Calculated properties

compound, symmetry, functional, intraband plasma frequency [eV], square root of the mean-square Fermi velocity [×10⁵ m/s], electrical resistivity times electron MFP [×10⁻¹⁶ Ω m²], "ħω_p,min [eV]", Drude plasma energy (maximum over directions) [eV], resistivity–mean free path product along the best axis [×10⁻¹⁶ Ω m²]
rhombohedral SnCu₆Pd₁₂, "R3̄, #148", r2SCAN, 3.76, 3.70, 16.2, 3.31, 4.52, 11.5